First-principles data

PBE0 gives KZrF5 [P-1] a net magnetic moment of 0.00 μB/formula unit.
PBEsol predicts that FeSiO3 [Pbca] (remark: it relaxed far from the starting structure; in its own antiferromagnetic order) has a magnetic moment of 0.00 μB/formula unit.
r2SCAN gives HfWC2 [R-3m] a magnetic moment of 0.00 μB/formula unit.
r2SCAN predicts that LaIrP [I4_1md] has a net moment of 0.00 μB/formula unit.
WC gives NiPd [R-3m] a magnetic moment per formula unit of 0.98 μB.
PBE gives La5Ru2Sn [I4/mcm] a magnetic moment of 0.00 μB/formula unit.
r2SCAN predicts that Ga2SiO5 [Pnnm] has a total magnetic moment of 0.00 μB/formula unit.
LDA predicts that D022 VNi3 has a net moment of 0.00 μB per formula unit.
r²SCAN+U gives CuNiV2O6 [P1] a total spin moment of 1.0 μB/formula unit.
LDA predicts that Co2B [I4/mcm] has a net magnetic moment per formula unit of 1.52 μB.
r2SCAN gives RuIrO3 [P2/m] a magnetic moment of 0.03 μB per formula unit.
r²SCAN+rVV10 predicts that K5Ti6Te12 [C2/m] (remark: the magnetic order is undecided) has a net magnetic moment per formula unit of 5.00 μB.
r2SCAN gives Zr3InC2 MAX phase a magnetic moment per formula unit of 0.00 μB.
r2SCAN gives filled skutterudite CeFe4P12 [Im-3] a magnetic moment of 0.00 μB per formula unit.
r2SCAN predicts that Mn2FeNi2 [C2/m] (remark: doubtful: the cells may be in different spin or electronic states, so their differences needn't come from the stated change; another spin order may be lower) has a net moment of 8.56 μB per formula unit.
r2SCAN gives CaMnC [P4_2/nnm] a net moment of 0.00 μB/formula unit.
r²SCAN+rVV10 predicts that SnGe2Sb [I4_1/a] has a net moment of 0.00 μB/formula unit.
PBEsol predicts that TiBiFe2O6 [R3] has a net magnetic moment of 0.17 μB per formula unit.
LDA predicts that Fe3IrSi4 [R3] (remark: other calculations of this phase find no net moment) has a net magnetic moment of 1.04 μB/formula unit.
PBEsol gives BaSrFeBiO6 [F-43m] (remark: not the ground state) a net magnetic moment per formula unit of 2.95 μB.
r²SCAN+rVV10 gives BiTeBr [P3m1] a total spin moment of 0.00 μB per formula unit.
r2SCAN gives CoSn2I6 [C2/m] (remark: another spin order may be lower) a net magnetic moment of 3.00 μB per formula unit.
PBEsol+SOC predicts that Sc3Co2Ga [P4/mmm] (remark: other calculations of this phase find no net moment) has a magnetic moment of 0.63 μB/formula unit.
r²SCAN+rVV10 gives FrEuI3 [Cmcm] a total magnetic moment of 7.0 μB per formula unit.